First-principles data

When CuInSe2 in C2/m (P2/m order with 50% unlike pairs) is calculated with GAM (remark: doubtful: it includes the strain energy of another functional's geometry), the energy relative to the ordered R-3m structure is -0.012 meV per atom.
When BaRuPF in P4/nmm is calculated with r²SCAN, the B0 is 89 GPa.
We ran r²SCAN on Sr3CuSn3 in C2/m, No. 12 and found that its first-neighbor distance r(Cu–Sn) is 2.77 Å, its first-neighbor distance r(Sn–Sn) is 2.93 Å and its first-neighbor distance r(Sr–Sn) is 3.35 Å.
We ran r²SCAN on CuAm2(SO4)2(TeO3)2 in P-1, No. 2 and found that its magnetic moment on the copper atom is -0.69 μB and its magnetic moment on the americium atom is 5.47 μB.
When CaY2As2 in P4/mbm, No. 127 is calculated with r²SCAN, the orbital-resolved DOS at EF for Ca 3d (eV⁻¹ per Ca atom) is 0.15, the orbital-resolved DOS at EF for Y 4d (eV⁻¹ per Y atom) is 0.26, the orbital-resolved DOS at EF for As 4s (eV⁻¹ per As atom) is 0.002 and the orbital-resolved DOS at EF for As 4p (eV⁻¹ per As atom) is 0.028.
When Sc6Ru5Sn in Immm, No. 71 is calculated with r²SCAN, the mean Bader charge on scandium atoms is 1.49 e, the mean Bader charge on ruthenium atoms is -1.57 e and the mean Bader charge on tin atoms is -1.06 e.
We ran r2SCAN+rVV10 with HSE06 band edges on the TiPtSn(110)/Na2PtO2(001) interface and found that its valence band offset of TiPtSn with respect to Na2PtO2 is 1.80 eV and its conduction band offset of TiPtSn with respect to Na2PtO2 is -0.183 eV.
We ran r2SCAN+rVV10 on Sr2Sb3 in P2_1/c, No. 14 and found that its elastic stiffness constant C11 is 62.3 GPa, its elastic stiffness constant C12 is 23.8 GPa, its elastic stiffness constant C13 is 22.1 GPa, its elastic stiffness constant C22 is 64.6 GPa, its elastic stiffness constant C23 is 19.4 GPa and its elastic stiffness constant C33 is 66.5 GPa.
When AgRhS2 in R-3m, No. 166 is calculated with SCAN, the formation energy is -0.48 eV/atom.
We ran r²SCAN on ScFePd4Ga2 in P4/mmm, No. 123 and found that its mean Bader charge on scandium atoms is 1.64 e, its mean Bader charge on iron atoms is 0.71 e, its mean Bader charge on palladium atoms is -0.76 e and its mean Bader charge on gallium atoms is 0.34 e.
When La3Zn2Si in Cmmm, No. 65 is calculated with HSE, the formation energy is -0.45 eV/atom.
When Fe2Sb3As in Pm, No. 6 is calculated with r²SCAN, the main component Vzz of the EFG tensor at As is -13.7 ×10²¹ V/m², the EFG asymmetry parameter η at the As site is 0.29, the As quadrupolar coupling magnitude is 103 MHz and the highest pure quadrupole resonance frequency of arsenic is 52.4 MHz.
We ran r²SCAN on CsThIr4Ge4 in P4/mmm, No. 123 and found that its shear modulus G is 44 GPa and its Young's modulus E is 108 GPa.
When Se0.53Sb0.47 glass is calculated with r2SCAN+rVV10 (remark: a learned potential made the glass; this method failed its lab check; its conductivities tend to be low), the thermal conductivity (Allen-Feldman, 300 K) is 0.176 W/m-K and the thermal diffusivity κ/(ρc) at 300 K is 0.135 mm²/s.
When YCoGe in Pnma, No. 62 is calculated with r²SCAN, the formation energy is -0.63 eV/atom.
We ran r2SCAN+rVV10 on Tl3AgNp2S6 in C2/m, No. 12 and found that its electron density-of-states effective mass is 12 m₀, its electron effective density of states (Nc) at 300 K is 1e+21 cm^-3, its splitting between the lowest CB and the next like-spin CB is 0.01 eV, its effective mass of a hole (m*h) is 0.96 m₀, its hole DOS mass mdh is 1.5 m₀ and its valence-band effective DOS at 300 K is 4.8e+19 cm^-3.
We ran r²SCAN on Na3Np3ZrS8 in R-3m, No. 166 and found that its energy above hull (E_hull) is 13 meV per atom, its cohesive energy is 4.96 eV/atom, its density is 5.03 g cm⁻³ and its formation energy E_f calculated with spin–orbit coupling (SOC) is -1.847 eV/atom.
We ran r²SCAN on Ti3Te in I-4, No. 82 and found that its magnetic moment per atom is 0.04 μB/atom.
When KAu8Ga14 in I4mm, No. 107 is calculated with r2SCAN+rVV10, the volume per atom is 19.2 Å3/atom.
When N replacing O adjacent to N replacing O (N_{O}–N_{O}) in hafnon (HfSiO4) is calculated with HSE, the (+2/+1) charge transition level above the VBM is 2.20 eV, the (+2/+1) charge transition level below the CBM is 5.04 eV, the (+1/0) charge transition level above the VBM is 2.53 eV, the (+1/0) charge transition level below the CBM is 4.71 eV, the (0/−2) charge transition level above the VBM is 3.45 eV and the (0/−2) charge transition level below the CBM is 3.80 eV.
When Pt2Ge3 in P2_1/m, No. 11 is calculated with r²SCAN, the per-atom electron population of the occupied Pt(5d) states is 8.9, the band center ε_5d − EF of occupied Pt states is -4.16 eV, the per-atom electron population of the occupied Ge(4s) states is 1.5, the band center ε_4s − EF of occupied Ge states is -8.82 eV, the per-atom electron population of the occupied Ge(4p) states is 2.6 and the band center ε_4p − EF of occupied Ge states is -3.92 eV.
We ran r2SCAN+U+rVV10 on Rb2CrCl4 in Cmce, No. 64 and found that its magnetic moment per atom is 0.57 μB/atom.
We ran r²SCAN on Sb as a dilute alloying solute in YCu2 in Imma, No. 74 (remark: it replaces Cu) and found that its heat of solution ΔH_sol at the solubility limit is 1.00 eV and its solute misfit volume is 12.3 Å³ per solute atom.
When the (110) surface of MnFe2Co in Pmm2 (7.9 Å film) is calculated with GGA-PBEsol, the WF is 4.27 eV.
When C on S's site next to interstitial H in 2H-WS2 in P63/mmc is calculated with HSE, the pair binding energy (C_{S}^-1 + H_{i}^0 → (C_{S}-H_{i})^-1, positive = bound) is 4.02 eV.
When Y2HfN3 in I4/mmm, No. 139 is calculated with r²SCAN, the shear modulus G is 147 GPa, the Young's modulus E is 353 GPa, the transverse contraction ratio is 0.20, the density is 8.18 g cm⁻³, the inverse volume compressibility is 197 GPa and the universal anisotropy is 0.03.
We ran r²SCAN on InF3 (0001) in R-3c, No. 167 (terminated by a half-occupied layer of F, with In beneath) and found that its E_surf is 1.01 J/m^2.
We ran r2SCAN+rVV10 on Na2Pt(OH)6 in P-3, No. 147 and found that its formation energy is -1.22 eV/atom.
We ran HSE on C12H14MnN4O14 in P-1, No. 2 and found that its calculated electronic band gap is 1.51 eV.
When ScS in P63/mmc is calculated with HSE, the DOS within ~0.2 eV of EF is 0.422 states/eV per atom and the average Fermi velocity is 4.477 10⁵ m/s.
We ran rVV10 on Ge2H6O2S in Cmcm, No. 63 and found that its average electron effective mass is 0.78 m₀.
We ran r²SCAN on LaTiPO in P4/nmm, No. 129 and found that its real part of the dielectric function at 633 nm is 4.5 and its imaginary part of the dielectric function at 633 nm is 2.7.